| crystal | symmetry | theory | remark | net magnetic moment [μB/formula unit] |
|---|---|---|---|---|
| B4 Ru1 | P4₂/nmc | r²SCAN | - | 0.00 |
| Cu7 Ni1 | Fm-3m | r²SCAN | - | 0.00 |
| Br2 Nb1 Se2 | P-1 | r2SCAN+rVV10 | - | 0.00 |
| Al3 Ca1 Fe2 | P4/mmm | HSE06 | another spin order may be lower | 5.11 |
| H2 Mg1 | P-3m1 | r²SCAN | - | 0.00 |
| Cd1 Co1 O2 | R-3m | r²SCAN | other calculations of this phase find no net moment | 3.02 |
| Li47 N1 O23 Tc1 | Pm | PBE0 | the magnetic order is undecided | 5.00 |
| Ba2 Br1 O7 Si2 V1 | P4bm | r2SCAN+U | - | 0.00 |
| Bi1 Hf2 Lu1 Pt3 Sn2 | C222₁ | r²SCAN | - | 0.00 |
| Cl4 Mg1 Na1 Rb1 | P2₁/c | r²SCAN | - | 0.00 |
| Ni6Co2Cu3Al | Immm | r²SCAN | another spin order may be lower | 6.24 |
| YFeC2 | Amm2 | HSE03 | other calculations of this phase find no net moment | 2.00 |